First-principles data

| Compound | Space group | Theory | Remark | Result |
|---|---|---|---|---|
| orthorhombic V3Ag2 | Fmmm | DFT-PBEsol | - | cell volume (20 atoms) 289.9 Å³; volume per atom 14.49 Å³ |
| hexagonal Pd3Cu | P63/mmc | r²SCAN+rVV10 | - | conventional cell volume (Z = 2) 112.3 Å³ |
| NaBiZr2O6 | R3 | DFT-PBEsol | - | conventional cell volume (hexagonal axes, Z = 3) 405.0 Å³; volume per atom 13.50 Å³ |
| orthorhombic NdInVN3 | Imm2 | DFT (r2SCAN) | - | unit cell volume (Z = 24) 2036 Å³ |
| rhombohedral Sr2CuO2Br | R-3m | MACE-MPA-0 (machine-learned potential) | - | cell volume (hexagonal axes) 409.5 Å³; number of atoms in the cell 18 |
| tetragonal KMnScF6 | P4/nmm | r²SCAN+U | - | unit-cell volume 280.6 Å³; number of atoms in the cell 18 |
| tetragonal Ba2CrNbS5O | I4mm | hybrid DFT (HSE06) | not the ground state; doubtful: it relaxed to a cell whose proportions differ from the given one's by over 8% | unit cell volume (Z = 2) 441.1 Å³ |
| monoclinic OsHBrCl5 | Cm | DFT (LDA) | doubtful | cell volume V 305.6 Å³; number of formula units Z 2 |
| MgSn2Bi2 | R-3m | DFT (r2SCAN) | - | unit-cell volume (hexagonal axes) 451.8 Å³; number of atoms in the cell 15; volume per atom 30.12 Å³ |
| triclinic KBi2CdO6 | P-1 | r²SCAN+rVV10 | - | conventional cell volume (20 atoms) 372.4 Å³ |
| orthorhombic Ga3SbN2 | Cmc21 | DFT-PBEsol | - | cell volume 371.9 Å³; number of formula units Z 4 |
| triclinic Li2WO4 | P-1 | DFT-PBEsol | - | conventional cell volume (Z = 2) 149.0 Å³; volume per atom 10.64 Å³ |
| orthorhombic SrCaZrRuO6 | Pmmm | SevenNet-0 (machine-learned potential) | - | conventional cell volume (Z = 1) 135.1 Å³ |
| rhombohedral MgSeO3 | R-3 | vdW-DF3-opt2 | - | cell volume (hexagonal axes) 390.9 Å³; number of formula units Z 6 |
| PtMn | P4/mmm | PET-OMat-S (machine-learned potential) | - | unit-cell volume (Z = 1) 29.97 Å³ |
| BaCa2GaO4F | I4/mcm | DFT-PBEsol | - | volume of the conventional unit cell 484.2 Å³; number of atoms in the cell 36; volume per atom 13.45 Å³ |